Simulation summary

crystal, symmetry, theory, result
CeMn3Cr4O12, Im-3, r2SCAN+U, unit-cell volume (40 atoms) 407.2 Å³
Al₅NAs₂P₂, R3m, GGA-PBEsol, unit-cell volume (hexagonal axes) 577.4 Å³; number of atoms in the cell 30
In₂AgSb, Amm2, PET-OMat-S (machine-learned potential), unit-cell volume (8 atoms) 242.7 Å³
güggenite (Cu₂MgO₃), -, r2SCAN+U, unit-cell volume 118.9 Å³; number of atoms in the cell 12
Ni2In-type Cu₂In, -, GGA-PBEsol, unit-cell volume 88.07 Å³; number of formula units Z 2
K₂Sb₂TeSe₃, P1, GGA-PBEsol, unit-cell volume 271.9 Å³; number of formula units Z 1; volume per atom 33.98 Å³
Tl₃AsSe₃, R3m, PET-MAD-S 1.6 (machine-learned potential), "unit-cell volume (hexagonal axes, 21 atoms) 639.9 Å³"
MoSi2O6, C2/c, r2SCAN+U, unit-cell volume (Z = 4) 442.4 Å³
Zr₃Ni₂Al₉Si₂, I4/mmm, r²SCAN, unit-cell volume (32 atoms) 518.4 Å³
Sc₄N₃, Pm-3m, HSE, unit-cell volume (7 atoms) 90.61 Å³; volume per atom 12.94 Å³
MgCd₃Zn₂Te₆, P3m1, r²SCAN, unit-cell volume (Z = 1) 390.5 Å³
AuAgSn₄, C2/m, r²SCAN, unit-cell volume (12 atoms) 293.2 Å³
InCuSc₂O₄, P-6m2, LDA, unit-cell volume 103.3 Å³; number of atoms in the cell 8; volume per atom 12.92 Å³
In₂AlN₂Sb, I-4m2, r²SCAN, unit-cell volume (12 atoms) 220.9 Å³; volume per atom 18.40 Å³
Mg2CdZnO4, P3m1, vdW-DF-cx, unit-cell volume (8 atoms) 106.0 Å³
Pt10AuAlP2, Pmmm, GGA-PBE, unit-cell volume 219.0 Å³; number of atoms in the cell 14
CaMgF₄, C2/c, r2SCAN+D4, unit-cell volume (24 atoms) 291.8 Å³
CdZnSe₂, Pmc2₁, GGA-PBEsol, unit-cell volume 200.3 Å³; number of formula units Z 2
Ti₂NbSiGe₅, C2, HSE, unit-cell volume 277.7 Å³; number of formula units Z 2; volume per atom 15.43 Å³
kotulskite (PdTe), P6₃/mmc, optB88-vdW, unit-cell volume (4 atoms) 91.57 Å³; volume per atom 22.89 Å³
SiC, Cmmm, HSE06+D3(BJ), unit-cell volume 112.9 Å³; number of atoms in the cell 8; volume per atom 14.11 Å³
ZrTi₂N₃, Immm, WC, unit-cell volume (12 atoms) 123.6 Å³
Li₄Mn₃HfS₈, R-3m, r²SCAN, unit-cell volume (hexagonal axes) 815.5 Å³; number of formula units Z 3; volume per atom 16.99 Å³
scheelite GdVO₄, -, r²SCAN, unit-cell volume (Z = 4) 292.6 Å³